First-principles data

[MACE-MPA-0 (machine-learned potential)] BeCdSnSiP4 (I-4, no. 82): formation energy per atom = -0.2 eV/atom
[r²SCAN] Ti2Pd2Au (Cmcm): formation energy per atom = -0.6 eV/atom
[r²SCAN] intermetallic Ba3Sr2Mg (Cmmm, no. 65): formation energy per atom = 0.0 eV/atom
[r²SCAN] intermetallic ScZr2Ni3 (P4/mmm, no. 123): formation energy per atom = -0.4 eV/atom
[r²SCAN] hafnium palladium germanide Hf2PdGe2 (C2/m, no. 12): formation energy per atom = -0.7 eV/atom
[r²SCAN] Al2GeO5 (Cmcm): formation energy per atom = -2.7 eV/atom
[r²SCAN] intermetallic SrCa3Zn2 (P4mm, no. 99): formation energy per atom = -0.2 eV/atom
[LAK] tantalum titanium silicide TaTiSi4 (Amm2, no. 38): formation energy per atom = -0.3 eV/atom
[DFT-LDA] stibiocolumbite (NbSbO4): formation energy per atom = -2.4 eV/atom
[r²SCAN+rVV10] rubidium lithium bromide Rb2Li3Br5 (C2/m, no. 12): formation energy per atom = -1.8 eV/atom
[r²SCAN] Zr5Ge (P-62m): formation energy per atom = -0.2 eV/atom
[r²SCAN] laurionite-type barium hydroxychloride: formation energy per atom = -2.3 eV/atom [experiment: BaCl2Ba(OH)2 (phase not stated): formation enthalpy = -1824.4 kJ/mol (298 K)]
[r²SCAN] intermetallic MnCoPdGa (F-43m, no. 216): formation energy per atom = -0.4 eV/atom
[r²SCAN+U] lithium radium vanadium fluoride LiRaVF6 (C2, no. 5): formation energy per atom = -3.5 eV/atom
[r²SCAN] grossular garnet Ca3Al2Si3O12: formation energy per atom = -3.3 eV/atom [experiment: formation enthalpy = -6646.2 kJ/mol (grossular, 298 K)]
[optB88-vdW] Zr3Ni2Cu (Cmmm): formation energy per atom = -0.3 eV/atom